Computed values

Compound & Symmetry & Method & Result \\
\hline
Li$_{2}$MgZnAs$_{2}$ & No. 115 & r2SCAN & cell volume 109.9 Å³; number of formula units Z 1 \\
BaTa$_{2}$O$_{6}$ & No. 55 & HSE06 & cell volume V (Z = 2) 249.5 Å³ \\
HgAg$_2$GeO$_4$ & Fmm2 & r2SCAN & volume of the unit cell 489.6 Å³; number of formula units Z 4 \\
KLiO$_{2}$ & No. 59 & r2SCAN & unit-cell volume 109.8 Å³; number of formula units Z 2 \\